First-principles data

## KCuTe (space group P63/mmc)
r2SCAN+rVV10 results
crystal density: 4.56 g cm⁻³
energy above the convex hull of competing phases: -4 meV atom⁻¹
cohesive energy Ec: 3.21 eV atom⁻¹

## H3 Li2 Pt1 (space group Immm)
r2SCAN meta-GGA results
crystal density: 6.40 g cm⁻³
energy above the convex hull of competing phases: 21 meV atom⁻¹
cohesive energy Ec: 3.12 eV atom⁻¹
electronic DOS g(EF): 0.08 per eV per atom

## Ag1 Cd1 K1 Te2 (space group I-4m2)
r2SCAN meta-GGA results
crystal density: 5.40 g cm⁻³
energy above the convex hull of competing phases: 13 meV atom⁻¹
cohesive energy Ec: 2.54 eV atom⁻¹

## Pt2 Rh1 Si1 (space group C2/m)
r2SCAN meta-GGA results
crystal density: 15.13 g cm⁻³
energy above the convex hull of competing phases: 24 meV atom⁻¹
cohesive energy Ec: 5.92 eV atom⁻¹
electronic DOS g(EF): 0.74 per eV per atom

## Co1 K1 S2 (space group C2/c)
r2SCAN meta-GGA results
crystal density: 2.80 g cm⁻³
cohesive energy Ec: 3.69 eV atom⁻¹

## Li1 Pt1 Te1 (space group F-43m)
r2SCAN meta-GGA results
crystal density: 9.35 g cm⁻³
energy above the convex hull of competing phases: 64 meV atom⁻¹
cohesive energy Ec: 3.85 eV atom⁻¹
electronic DOS g(EF): 0.45 per eV per atom

## lithium nickel dioxide (LiNiO2) (space group P21/c)
r2SCAN+U results
crystal density: 4.83 g cm⁻³
energy above the convex hull of competing phases: 7 meV atom⁻¹
experiment: LiNiO2 (R-3m): density 4.8 g/cm³

## Ga4 Ir1 Re1 (space group F222)
r2SCAN meta-GGA results
crystal density: 12.67 g cm⁻³
energy above the convex hull of competing phases: 33 meV atom⁻¹
cohesive energy Ec: 4.62 eV atom⁻¹

## tellurium(IV) oxide (TeO2) (space group Fm-3m)
r2SCAN+D4 results
crystal density: 7.03 g cm⁻³
energy above the convex hull of competing phases: 423 meV atom⁻¹
experiment: TeO2 (phase not stated): density 5.91 g/cm³ (one of two forms listed, form not named)

## K2 Na1 S3 Sb1 (space group Cc)
r2SCAN meta-GGA results
crystal density: 2.71 g cm⁻³
energy above the convex hull of competing phases: 27 meV atom⁻¹
cohesive energy Ec: 3.13 eV atom⁻¹

## Be4 Mg3 N6 Ti2 (space group I4/mmm)
r2SCAN meta-GGA results
crystal density: 3.16 g cm⁻³
energy above the convex hull of competing phases: 276 meV atom⁻¹
cohesive energy Ec: 4.95 eV atom⁻¹
electronic DOS g(EF): 0.08 per eV per atom

## B2 C1 Ta1 (space group Pmma)
r2SCAN meta-GGA results
crystal density: 9.86 g cm⁻³
energy above the convex hull of competing phases: 496 meV atom⁻¹
cohesive energy Ec: 7.01 eV atom⁻¹
electronic DOS g(EF): 0.30 per eV per atom